La2BiCuSe5 (lanthanum bismuth copper selenide) (space group Cmc21) by r2SCAN+rVV10 -> mean electron mass 0.48 m_e
C17H9Cl2NO3Pb (space group P-1), (11-1) surface, ending in H (out of C2HCl) over C, 2 H, 2 C, 2 C, OH, C2Cl (out of C2HCl) and Cl, from the bulk band edges by HSE06 -> surface electron affinity 4.02 eV
OsSbSe (space group Pbca) by r2SCAN+rVV10 -> density 11.02 g/cm³, energy above competing phases 30 meV/atom, cohesive energy 4.91 eV/atom; vs measured: OsSbSe (arsenopyrite type, P21/c): density 10.89 g/cm³ (298 K, X-ray density)
Ir2ZrSSe5 (space group Cm), under 1.5 GPa pressure by SCAN -> density of states within about 0.2 eV of the Fermi level 0.470 states/eV per atom
TiAuAl intermetallic (space group P63/mmc) by r2SCAN -> shear modulus 63 GPa, Young's modulus 164 GPa
MgAl6O10 (magnesium aluminum oxide) (space group Cm) by HSE06 -> theoretical band gap 4.81 eV
RbNaTe (space group P4/nmm), (101) surface by r2SCAN+rVV10 -> surface energy 0.33 J/m2
Sn2Cd2As3Sb (space group C2) by PET-OMAD-S (machine-learned potential) -> volume 29.4 Å³/atom